[r2SCAN+rVV10] CoNiB2 [Amm2]: cell volume (8 atoms) = 61.66 Å³
[AM05] TiCu₂MgS₄ [I4̄]: cell volume V = 308.2 Å³, number of formula units Z = 2
[rev-vdW-DF2] ZnAl2GeO6 [P-6m2]: volume of the unit cell = 105.7 Å³, number of atoms in the cell = 10
[SCAN] PbH2 [Fm-3m]: cell volume V (Z = 4) = 174.1 Å³
[DFT-r2SCAN] W₇Na₁₆TeO₃₂ [P4̄3m]: volume of the unit cell (56 atoms) = 752.1 Å³
[DFT-HSE06] ZnSc₂ [Cmcm]: unit-cell volume = 251.3 Å³, number of formula units Z = 4
[DFT-PBEsol] MoScSi [P6̄2m]: cell volume = 146.9 Å³, number of formula units Z = 3
[DFT-r2SCAN] WSi₂N₄ [P6₃/mmc]: cell volume V (14 atoms) = 146.6 Å³